Task: estimate the EAM (force field) result for W7Ni in I4/mmm, tetragonal.
Answer: cell volume 248.1 Å³ and number of atoms in the cell 16

Task: estimate the hybrid DFT (HSE06) result for V5Cu in Cmmm, orthorhombic.
Answer: unit cell volume (Z = 2) 154.8 Å³

Task: estimate the SevenNet-0 (machine-learned potential) result for WRu2Ir in P4/mmm, tetragonal.
Answer: unit-cell volume 58.45 Å³ and number of atoms in the cell 4

Q: What does DFT (r2SCAN) give for LaPtIn in P-62m, hexagonal?
A: The conventional cell volume is 216.1 Å³ and the number of atoms in the cell is 9.

Task: estimate the DFT-PBE result for MgSnP2 in I-42d.
Answer: volume of the unit cell (Z = 4) 408.6 Å³ and volume per atom 25.54 Å³

Task: estimate the DFT-PBE result for SiC in P63/mmc.
Answer: cell volume V (4 atoms) 33.89 Å³

Task: estimate the GAM result for MgCdHg4Te6 in P3m1, trigonal.
Answer: unit cell volume 464.5 Å³ and number of atoms in the cell 12

Q: What does DFT (r2SCAN) give for CeIrSi3 in I4mm, tetragonal?
A: The volume of the conventional unit cell (10 atoms) is 176.4 Å³.